At the PBE level, RhPtAl2 intermetallic [P4/mmm, tetragonal] shows a cell volume of 56.57 Å³, a number of atoms in the cell of 4 and a volume per atom of 14.14 Å³.
According to rev-vdW-DF2, the scandium carbide Sc3C2 [P-3m1, trigonal] has a cell volume of 80.97 Å³ and a number of formula units Z of 1.
According to r²SCAN+rVV10, RbGeCl3 [R3m, rhombohedral] has a cell volume (hexagonal axes, Z = 3) of 442.2 Å³.
According to LDA, the titanium niobium oxide TiNbO4 [Cmmm, orthorhombic] has a cell volume of 129.1 Å³, a number of formula units Z of 2 and a volume per atom of 10.76 Å³.
According to PBEsol, GaAl4P4As [R3m] has a cell volume (hexagonal axes, 30 atoms) of 626.0 Å³.
At the HSE06 level, NH6AsO4 [I-42d, tetragonal] shows a cell volume (48 atoms) of 465.6 Å³.
According to PBEsol, InHF2 [C2/m, monoclinic] has a cell volume (Z = 2) of 148.9 Å³.
According to PBE, the lutetium nickel silicide Lu2Ni3Si5 [Ibam, orthorhombic] has a cell volume of 587.9 Å³ and a number of atoms in the cell of 40.
According to r2SCAN, the lead zinc oxide Pb3Zn2O8 [C2/m, monoclinic] has a cell volume (Z = 2) of 350.5 Å³.
At the HSE06 level, YSiGe [P63/mmc] shows a cell volume (6 atoms) of 122.2 Å³.
At the LDA level, the magnesium vanadium selenide MgVSe2 [C2/m, monoclinic] shows a cell volume of 148.5 Å³, a number of atoms in the cell of 8 and a volume per atom of 18.56 Å³.
According to GFN1-xTB (tight binding), white tin (Sn) has a cell volume of 88.94 Å³, a number of atoms in the cell of 4 and a volume per atom of 22.24 Å³.
According to SevenNet-l3i5 (machine-learned potential), Zn2HgSSe2 [Cmc21] has a cell volume of 592.4 Å³ and a number of formula units Z of 4.
At the HSE06 level, CuYOSe [P4/nmm, tetragonal] shows a cell volume of 131.9 Å³ and a number of formula units Z of 2.
According to r2SCAN, BaSb3 [C2/m] has a cell volume (Z = 4) of 572.3 Å³.
According to PBEsol, Cr3Ru intermetallic [P4/mmm, tetragonal] has a cell volume (Z = 1) of 47.25 Å³.